Calculated properties

| crystal | symmetry | functional | result |
|---|---|---|---|
| Pd$_3$Sb | Pmmn | r²SCAN | magnetic moment per formula unit 0.00 μB |
| AlCs$_2$HF$_4$ | P4/mmm | r²SCAN | total spin moment 0.00 μB/formula unit |
| Fe$_2$Mn$_3$O$_8$ | C2/m | r²SCAN | total magnetic moment 0.00 μB per formula unit |
| K2NiF4-type RuBa$_2$O$_4$ | - | r²SCAN | net moment 2.04 μB/formula unit |